We ran r2SCAN on ScZrInN in P63mc and found that its density is 6.36 g/cc, its ΔE vs. competing phases is 8 meV per atom, its E_coh per atom is 5.54 eV/atom and its N(E_F) is 0.22 per eV per atom.

We ran r2SCAN+rVV10 on AgNO2 in Imm2 and found that its density is 4.99 g/cc and its E_coh per atom is 3.60 eV/atom. When it is measured, the density is 4.453 g/cm³.

We ran vdW-DF3-opt2 on K2NaGaP2 in Ibam and found that its density is 2.58 g/cc and its ΔE vs. competing phases is -55 meV per atom. Experimentally, it has a density of 2.521 g/cm³ (orthorhombic, X-ray density).

When Pd2Pt2Se in Cmcm is calculated with r2SCAN, the density is 12.75 g/cc, the E_coh per atom is 4.53 eV/atom and the N(E_F) is 0.839 per eV per atom.

We ran r2SCAN on Zr4CoGe in I422 and found that its density is 7.08 g/cc, its E_coh per atom is 5.67 eV/atom and its N(E_F) is 0.777 per eV per atom.

When MoReAl2Ge2 in P4mm is calculated with r2SCAN, the density is 9.14 g/cc, the ΔE vs. competing phases is 44 meV per atom, the E_coh per atom is 4.91 eV/atom and the N(E_F) is 0.30 per eV per atom.

We ran PBE on Mg2ZnHgSeTe3 in Aem2 and found that its density is 5.056 g/cc, its average nearest-neighbor distance is 2.659 Å, its lattice constant a is 9.000 Å, its b lattice parameter is 9.007 Å, its length of lattice vector c is 12.58 Å and its mean separation ⟨d⟩ between mercury and its 4 closest neighbors is 2.849 Å.

When KBa2CrTe5 in Cmcm is calculated with r2SCAN+rVV10, the density is 5.52 g/cc, the ΔE vs. competing phases is 41 meV per atom, the E_coh per atom is 3.67 eV/atom and the N(E_F) is 0.20 per eV per atom.

We ran r2SCAN on Cs2Li2Pb5 in Amm2 and found that its density is 5.97 g/cc, its E_coh per atom is 2.25 eV/atom and its N(E_F) is 0.039 per eV per atom.

We ran r2SCAN on Hf2CoCuSn2 in P3m1 and found that its density is 10.88 g/cc, its E_coh per atom is 5.01 eV/atom and its N(E_F) is 0.11 per eV per atom.

When ZrNiP in Pnma is calculated with PBEsol, the density is 7.26 g/cc and the N(E_F) is 0.48 per eV per atom.

We ran r2SCAN on Li2Pb2CuB4O10 in C2/c and found that its density is 5.03 g/cc, its ΔE vs. competing phases is 7 meV per atom and its E_coh per atom is 5.59 eV/atom.

When BeZnSe2 in P3m1 is calculated with PBEsol, the density is 4.926 g/cc, the average nearest-neighbor distance is 2.281 Å, the lattice constant a is 3.794 Å, the length of lattice vector c is 6.283 Å and the mean bond length between the Be site and its 4 nearest neighbours is 2.276 Å.

When Zr(SCN)2S in P-1 is calculated with r2SCAN, the density is 2.16 g/cc, the ΔE vs. competing phases is 319 meV per atom and the E_coh per atom is 5.31 eV/atom.

When CuCl2·2H2O in C2/m is calculated with r2SCAN+rVV10, the density is 2.65 g/cc, the ΔE vs. competing phases is 3 meV per atom and the E_coh per atom is 3.40 eV/atom. Experiment gives CuCl2(H2O)2 (orthorhombic, Pmna) a density of 2.54 g/cm³.

When Pd6Pt9P2 in R-3 is calculated with r2SCAN, the density is 15.73 g/cc, the ΔE vs. competing phases is 33 meV per atom, the E_coh per atom is 5.06 eV/atom and the N(E_F) is 0.57 per eV per atom.

We ran r2SCAN on NaAuTe in P63/mmc and found that its density is 7.22 g/cc, its ΔE vs. competing phases is 13 meV per atom, its E_coh per atom is 2.87 eV/atom and its N(E_F) is 0.03 per eV per atom.

We ran r2SCAN+rVV10 on Ti6Cu2Ag in Fmmm (no spin) and found that its density is 6.13 g/cc, its E_coh per atom is 4.62 eV/atom and its N(E_F) is 0.40 per eV per atom.

We ran r2SCAN on Cs2NiI6 in Fm-3m and found that its density is 4.88 g/cc, its ΔE vs. competing phases is 66 meV per atom and its E_coh per atom is 2.38 eV/atom.

We ran r2SCAN+rVV10 on Li2ICl in Fd-3m and found that its density is 3.39 g/cc, its ΔE vs. competing phases is 60 meV per atom and its E_coh per atom is 3.19 eV/atom.

We ran r2SCAN+rVV10 on Tl2HfS3 in P21/m and found that its density is 7.54 g/cc, its ΔE vs. competing phases is -13 meV per atom and its E_coh per atom is 4.61 eV/atom.

We ran r2SCAN on K2ThC6Sb2 in P-3m1 and found that its density is 4.54 g/cc, its ΔE vs. competing phases is 41 meV per atom, its E_coh per atom is 5.64 eV/atom and its N(E_F) is 0.35 per eV per atom.

We ran r2SCAN on LiZnSb in F-43m and found that its density is 5.28 g/cc, its ΔE vs. competing phases is -48 meV per atom and its E_coh per atom is 2.32 eV/atom. As measured, LiZnSb (GaGeLi type, P63mc) has a density of 5.222 g/cm³.

When Sr2Ge2TeO9 in I222 is calculated with PBEsol, the density is 5.22 g/cc.